We ran DFT (r2SCAN) on orthorhombic NbPdSi (Pnma, No. 62) and found that its total magnetic moment is 0.00 μB/formula unit. We ran DFT (r2SCAN) on orthorhombic ZnVO3 (Cmcm, No. 63) and found that its total magnetic moment is 1.0 μB/formula unit. We ran DFT (r2SCAN) on rock-salt GdP and found that its total magnetic moment is 0.00 μB/formula unit. We ran DFT (r2SCAN) on orthorhombic Nb4SiC2 (Cmcm, No. 63) and found that its total magnetic moment is 0.00 μB/formula unit. We ran DFT (r2SCAN) on hexagonal BaThTeO6 (P-6c2, No. 188) and found that its total magnetic moment is 0.00 μB/formula unit. When rhombohedral Mg8Mn3O11 (R-3m, No. 166) is calculated with r2SCAN+U, the total magnetic moment is 0.00 μB/formula unit. When orthorhombic FeWO3F2 (Cmcm, No. 63) is calculated with r2SCAN+U, the total magnetic moment is 0.00 μB/formula unit. When rhombohedral LiScTi2O6 (R-3, No. 148) is calculated with PBE0, the total magnetic moment is 0.00 μB/formula unit. When triclinic Sr7Pa4TiF44 (P1, No. 1) is calculated with DFT (r2SCAN) (remark: the magnetic order is undecided), the total magnetic moment is 2.00 μB/formula unit. When rhombohedral Ca4RuO6 (R-3c, No. 167) is calculated with optB88-vdW (remark: other calculations of this phase find no net moment), the total magnetic moment is 1.98 μB/formula unit. We ran rSCAN on orthorhombic Fe2Ni (Cmme, No. 67) (remark: another spin order may be lower) and found that its total magnetic moment is 5.89 μB/formula unit. When Li2IrTlH6 (P-31m) is calculated with r2SCAN+rVV10, the total magnetic moment is 0.00 μB/formula unit.